DFT results

Q: What does r²SCAN give for V2CrAs4 (C2/m, no. 12)?
A: The E_hull is 121 meV/atom, the E_coh is 3.85 eV per atom, the Fermi-level density of states is 0.42 per eV per atom, the Sommerfeld parameter γ from the bare DOS at EF is 7.00 mJ/(mol K²) and the D_calc is 6.19 g/cm³.

Q: What does r²SCAN give for Sc3Ti5N8 (R-3m, no. 166)?
A: The heat capacity at 50 K and constant volume is 14 J/(mol K), the heat capacity at 100 K and constant volume is 80 J/(mol K), the heat capacity at 200 K and constant volume is 216 J/(mol K), the heat capacity at 298 K and constant volume is 293 J/(mol K), the heat capacity at 600 K and constant volume is 368 J/(mol K) and the heat capacity at 1000 K and constant volume is 387 J/(mol K).